Calculated properties

Q: What does DFT-PBEsol give for Al3B2P4As in Cm, #8?
A: The cell volume (Z = 2) is 337.0 Å³.

Task: estimate the MS-B86bl result for the Ir-Ni compound Ir3Ni in P4/mmm, #123.
Answer: unit-cell volume 52.48 Å³ and number of formula units Z 1

Task: estimate the DFT-PBE result for KZn4SbP2 in R-3m, #166.
Answer: unit-cell volume (hexagonal axes) 545.5 Å³ and number of formula units Z 3

Task: estimate the PET-OMAD-S+D3(BJ) (machine-learned potential) result for the indium aluminum gallium nitride InAl3Ga2N6 in Cm, #8.
Answer: volume of the unit cell (24 atoms) 271.0 Å³ and volume per atom 11.29 Å³

Task: estimate the PET-MAD-S 1.6+D3(BJ) (machine-learned potential) result for RbLiCdTe2 in I-4m2.
Answer: volume of the conventional unit cell 313.4 Å³ and number of formula units Z 2

Q: What does PET-OMAD-S (machine-learned potential) give for TiRuAl6 in P4/mmm?
A: The volume of the unit cell (8 atoms) is 118.2 Å³ and the volume per atom is 14.77 Å³.

Q: What does HISS+SOC give for the titanium tantalum zirconium nitride Ti2TaZrN4 in I4/mmm, #139?
A: The volume of the conventional unit cell is 163.8 Å³ and the number of atoms in the cell is 16.

Task: estimate the DFT-r2SCAN result for the lanthanum cerium nitride LaCe5N6 in C2/m, #12.
Answer: unit cell volume (24 atoms) 400.8 Å³

Q: What does DFT-PBEsol give for the titanium manganese carbide Ti5Mn3C in P4/mmm, #123?
A: The cell volume (9 atoms) is 114.3 Å³.

Task: estimate the r2SCAN+rVV10 result for the niobium tin antimonide Nb2SnSb3 in Cm, #8.
Answer: unit cell volume 272.2 Å³ and number of formula units Z 2

Task: estimate the MACE-MPA-0 (machine-learned potential) result for CaMg9FeCo in P-6m2.
Answer: volume of the unit cell 258.0 Å³ and number of atoms in the cell 12

Task: estimate the SevenNet-l3i5 (machine-learned potential) result for Mg2Zr2NiPdIn2 in P-4m2, #115.
Answer: volume of the unit cell 152.9 Å³ and number of atoms in the cell 8